DFT results

At the r2SCAN+rVV10 level, Rb<sub>3</sub>K<sub>2</sub>As<sub>4</sub> [No. 12] shows a formation energy of -0.57 eV per atom.
At the r2SCAN+U level, RaMnO<sub>2</sub> [No. 152] shows an electron effective mass of 0.52 electron masses.
According to r2SCAN with spin–orbit coupling, Ba<sub>3</sub>Sc<sub>2</sub>H<sub>2</sub>O<sub>5</sub> [No. 139] has a valence spin splitting of 0.00 meV, a valence spin splitting coefficient α of 0.00 eV Å, a conduction spin splitting of 0.00 meV and a conduction spin splitting coefficient α of 0.00 eV Å.
According to r2SCAN+rVV10, arsenopyrite-type FeSbS has a magnetic moment of 0.00 μB per atom.
According to r²SCAN, L21 Au<sub>2</sub>TiIn has a calculated band gap with spin-orbit coupling of 0.00 eV.
According to r2SCAN with spin–orbit coupling, Co<sub>2</sub>Ni<sub>9</sub>Ir [No. 123] has a spin magnetisation of 1.01 T.
According to r²SCAN, CaBi<sub>2</sub>F<sub>8</sub> [No. 139] has a field gradient Vzz (Ca) of -1.31 ×10²¹ V/m², a field gradient's asymmetry (Ca) of 0.00, a quadrupole coupling size (Ca) of 1.29 MHz, a highest NQR line (Ca) of 0.277 MHz, a field gradient Vzz (Bi) of 7.62 ×10²¹ V/m² and a field gradient's asymmetry (Bi) of 0.00.
At the HSEsol+SOC level, Ti<sub>2</sub>Au<sub>2</sub>AlTl [No. 115] shows an elastic constant C13 of 110.8 GPa, an elastic constant C33 of 188.6 GPa, an elastic constant C44 of 66.66 GPa, a Poisson's ratio (Hill average) of 0.324, a longitudinal speed of sound in a polycrystal of 4.490 km/s and a transverse speed of sound in a polycrystal of 2.291 km/s.